Simulation summary

Crystal & Symmetry & Theory & Remark & Result \\
\hline
NaLaTi2O6 & Amm2 & rSCAN & doubtful & cell volume V (20 atoms) 233.8 Å³ \\
tetragonal Ni$_{4}$Mg$_{2}$SiO$_{8}$ & I4/mmm, No. 139 & r²SCAN+U & - & unit cell volume 284.4 Å³; number of atoms in the cell 30 \\
tetragonal calcium lead selenide CaPbSe$_{2}$ & P4/mmm, No. 123 & r²SCAN+rVV10 & - & cell volume 110.4 Å³; number of atoms in the cell 4 \\
Ca4Fe4P4C3N & I4mm & r2SCAN & - & volume of the conventional unit cell (Z = 2) 457.5 Å³ \\
monoclinic rubidium copper iron fluoride RbCuFeF$_{7}$ & P2$_{1}$/c, No. 14 & r²SCAN+U & - & unit cell volume (80 atoms) 1108 Å³ \\
trigonal AuAg$_{2}$In intermetallic & P3m1, No. 156 & PET-OMat-S (machine-learned potential) & doubtful: it relaxed to a cell whose proportions differ from the given one's by over 8% & conventional cell volume 78.53 Å³; number of formula units Z 1 \\
Na2Fe(SO4)F2 & C2/c & r2SCAN & - & unit cell volume 483.2 Å³; number of atoms in the cell 40 \\
C15 V$_{2}$Hf & - & PET-OMat-S (machine-learned potential) & - & unit cell volume (Z = 8) 390.6 Å³ \\
orthorhombic potassium sodium chloride KNaCl$_{2}$ & Imma, No. 74 & r2SCAN & - & unit-cell volume 860.8 Å³; number of formula units Z 8 \\
LiCo6In3Sb3 & P-6m2 & PBEsol & - & cell volume 200.5 Å³; number of atoms in the cell 13; volume per atom 15.43 Å³ \\
cubic silver oxide & - & MACE-MPA-0 (machine-learned potential) & - & volume of the unit cell 112.9 Å³; number of atoms in the cell 6 \\
stannite-type SnHgCu$_{2}$S$_{4}$ & - & PBEsol & - & cell volume V 333.2 Å³; number of atoms in the cell 16 \\
hexagonal V$_{4}$Ni$_{3}$ intermetallic & P6/mmm, No. 191 & r2SCAN & - & cell volume (7 atoms) 83.36 Å³; volume per atom 11.91 Å³ \\
tetragonal W$_{2}$IrPt intermetallic & P4/mmm, No. 123 & OFR2 & - & volume of the unit cell 59.90 Å³; number of atoms in the cell 4 \\
monoclinic Cu$_{7}$Bi$_{8}$AgO$_{8}$Se$_{2}$S$_{6}$ & C2, No. 5 & r²SCAN+rVV10 & - & unit cell volume (64 atoms) 1048 Å³; volume per atom 16.38 Å³ \\
orthorhombic SbO$_{5}$As & P2$_{1}$2$_{1}$2$_{1}$, No. 19 & r2SCAN & - & unit cell volume 398.7 Å³; number of atoms in the cell 28 \\
cubic BaZrPt$_{4}$ intermetallic & F$\bar{4}$3m, No. 216 & PBEsol & - & volume of the unit cell (Z = 4) 452.0 Å³; volume per atom 18.83 Å³ \\
B1 yttrium nitride & - & PBEsol & - & unit cell volume (8 atoms) 114.4 Å³ \\
Ag12AlGa5 & P-62m & PET-OMat-S (machine-learned potential) & - & cell volume V 310.7 Å³; number of formula units Z 1 \\
rutile germanium dioxide & - & PBEsol & - & unit cell volume (Z = 2) 56.55 Å³ \\
hexagonal ZnHf$_{4}$N$_{2}$S & P$\bar{6}$m2, No. 187 & r2SCAN & - & volume of the unit cell (Z = 1) 119.0 Å³; volume per atom 14.87 Å³ \\
trigonal Pt$_{2}$ZnGa$_{2}$ intermetallic & P$\bar{3}$m1, No. 164 & rev-vdW-DF2 & - & unit-cell volume 82.17 Å³; number of formula units Z 1 \\
rhombohedral magnesium zinc oxide Mg$_{4}$Zn$_{3}$O$_{7}$ & R3m, No. 160 & PBEsol & - & conventional cell volume (hexagonal axes) 399.7 Å³; number of formula units Z 3; volume per atom 9.516 Å³ \\
rhombohedral ZrTaCoNi$_{3}$ intermetallic & R3m, No. 160 & r2SCAN & - & unit cell volume (hexagonal axes, Z = 3) 235.9 Å³ \\
orthorhombic scandium zirconium nitride ScZrN & Imma, No. 74 & r2SCAN & - & unit cell volume (24 atoms) 388.8 Å³ \\
tetragonal HfRhCuZn intermetallic & I$\bar{4}$m2, No. 119 & LDA & - & unit-cell volume 113.4 Å³; number of atoms in the cell 8 \\
AgAuNi4Sn4 & Pm & SevenNet-l3i5 (machine-learned potential) & - & volume of the unit cell (Z = 1) 174.2 Å³ \\
B1 indium monoselenide & - & PBE+D3(BJ) & - & conventional cell volume 198.2 Å³; number of formula units Z 4 \\
triclinic HgAgCuGeSe$_{3}$Te & P1, No. 1 & PET-OMAD-S (machine-learned potential) & - & volume of the conventional unit cell 203.6 Å³; number of formula units Z 1 \\
monoclinic SnSi$_{2}$O$_{6}$ & C2, No. 5 & PET-OMAD-S+D3(BJ) (machine-learned potential) & - & cell volume V (18 atoms) 242.6 Å³ \\
rock-salt zinc oxide & Fm$\bar{3}$m, No. 225 & r2SCAN & - & conventional cell volume (8 atoms) 77.68 Å³; volume per atom 9.710 Å³ \\
In2AlGa3P6 & P1 & GFN1-xTB (tight binding) & - & unit-cell volume (Z = 1) 278.4 Å³ \\